Simulation summary

rhombohedral CeUO4 [#166]
functional: r2SCAN+U
Ce 5d electron count per atom (filled states): 1.1
Ce 5d-band center vs. VBM (occupied states): -5.21 eV
Ce 4f electron count per atom (filled states): 1.1
Ce 4f-band center vs. VBM (occupied states): -0.69 eV
U 6d electron count per atom (filled states): 1.5
U 6d-band center vs. VBM (occupied states): -5.70 eV

hexagonal Y6IrGe2 [#189]
functional: r2SCAN
Y 4d electron count per atom (filled states): 2.0
normalized first moment of the occupied Y 4d projected density of states about E_F: -1.87 eV
Ir 5d electron count per atom (filled states): 8.0
normalized first moment of the occupied Ir 5d projected density of states about E_F: -2.79 eV
Ge 4s electron count per atom (filled states): 1.4
normalized first moment of the occupied Ge 4s projected density of states about E_F: -8.41 eV

orthorhombic Ni8AlSi2 [#71]
functional: r2SCAN
Ni 3d electron count per atom (filled states): 8.9
normalized first moment of the occupied Ni 3d projected density of states about E_F: -2.04 eV
Al 3p electron count per atom (filled states): 2.5
normalized first moment of the occupied Al 3p projected density of states about E_F: -4.14 eV
Si 3p electron count per atom (filled states): 3.1
normalized first moment of the occupied Si 3p projected density of states about E_F: -4.76 eV

triclinic Rb2Hg2IrO6 [#2]
functional: r2SCAN
Rb 4p electron count per atom (filled states): 6.0
Rb 4p-band center vs. VBM (occupied states): -10.18 eV
Hg 5d electron count per atom (filled states): 9.7
Hg 5d-band center vs. VBM (occupied states): -6.03 eV
Ir 5d electron count per atom (filled states): 6.1
Ir 5d-band center vs. VBM (occupied states): -4.40 eV

Ca3LaRh8 [R3m]
functional: r2SCAN
La 5d electron count per atom (filled states): 2.3
normalized first moment of the occupied La 5d projected density of states about E_F: -2.37 eV
La 4f electron count per atom (filled states): 0.2
normalized first moment of the occupied La 4f projected density of states about E_F: -1.61 eV
Rh 4d electron count per atom (filled states): 8.4
normalized first moment of the occupied Rh 4d projected density of states about E_F: -2.16 eV

Zr6ON [R32]
functional: r2SCAN
Zr 4d electron count per atom (filled states): 2.9
normalized first moment of the occupied Zr 4d projected density of states about E_F: -1.58 eV
O 2p electron count per atom (filled states): 4.8
normalized first moment of the occupied O 2p projected density of states about E_F: -6.93 eV
N 2p electron count per atom (filled states): 4.1
normalized first moment of the occupied N 2p projected density of states about E_F: -4.75 eV

monoclinic Na4CdZnSi4O12 [#5]
functional: r2SCAN
Cd 4d electron count per atom (filled states): 9.9
Cd 4d-band center vs. VBM (occupied states): -6.02 eV
Zn 3d electron count per atom (filled states): 9.9
Zn 3d-band center vs. VBM (occupied states): -3.65 eV
Si 3p electron count per atom (filled states): 0.9
Si 3p-band center vs. VBM (occupied states): -4.10 eV

C22H20N4O6 [P-1]
functional: r2SCAN+rVV10
N 2p electron count per atom (filled states): 3.6
N 2p-band center vs. VBM (occupied states): -4.54 eV

Hf2InC MAX phase [P63/mmc]
functional: r2SCAN
C 2p electron count per atom (filled states): 3.3
normalized first moment of the occupied C 2p projected density of states about E_F: -3.63 eV

orthorhombic HoIrGe2 [#71]
functional: r2SCAN
Ho 5d electron count per atom (filled states): 2.1
normalized first moment of the occupied Ho 5d projected density of states about E_F: -2.99 eV
Ir 5d electron count per atom (filled states): 8.1
normalized first moment of the occupied Ir 5d projected density of states about E_F: -3.22 eV
Ge 4s electron count per atom (filled states): 1.4
normalized first moment of the occupied Ge 4s projected density of states about E_F: -9.12 eV

orthorhombic HgZn(AsO4)(OH) [#62]
functional: r2SCAN
Hg 5d electron count per atom (filled states): 9.8
Hg 5d-band center vs. VBM (occupied states): -4.81 eV
Zn 3d electron count per atom (filled states): 9.9
Zn 3d-band center vs. VBM (occupied states): -3.87 eV
H 1s electron count per atom (filled states): 0.3
H 1s-band center vs. VBM (occupied states): -6.63 eV

hexagonal PrAuPb [#194]
functional: r2SCAN
Pb 6p electron count per atom (filled states): 3.1
normalized first moment of the occupied Pb 6p projected density of states about E_F: -2.46 eV

orthorhombic Y3Pt5Si [#74]
functional: r2SCAN
Y 4d electron count per atom (filled states): 2.0
normalized first moment of the occupied Y 4d projected density of states about E_F: -2.94 eV
Pt 5d electron count per atom (filled states): 9.0
normalized first moment of the occupied Pt 5d projected density of states about E_F: -3.45 eV
Si 3p electron count per atom (filled states): 2.9
normalized first moment of the occupied Si 3p projected density of states about E_F: -4.63 eV

rhombohedral Ca8AsP3I4 [#166]
functional: r2SCAN+rVV10
As 4s electron count per atom (filled states): 1.8
As 4s-band center vs. VBM (occupied states): -8.93 eV
As 4p electron count per atom (filled states): 5.0
As 4p-band center vs. VBM (occupied states): -0.69 eV
P 3p electron count per atom (filled states): 5.0
P 3p-band center vs. VBM (occupied states): -0.81 eV

orthorhombic CaCu2GaSi [#44]
functional: r2SCAN
Cu 3d electron count per atom (filled states): 9.7
normalized first moment of the occupied Cu 3d projected density of states about E_F: -3.24 eV
Ga 4s electron count per atom (filled states): 1.3
normalized first moment of the occupied Ga 4s projected density of states about E_F: -6.65 eV
Ga 4p electron count per atom (filled states): 2.7
normalized first moment of the occupied Ga 4p projected density of states about E_F: -3.32 eV

Y3MgCuAu2In2 [Amm2]
functional: r2SCAN
In 5s electron count per atom (filled states): 1.2
normalized first moment of the occupied In 5s projected density of states about E_F: -5.86 eV
In 5p electron count per atom (filled states): 2.6
normalized first moment of the occupied In 5p projected density of states about E_F: -2.52 eV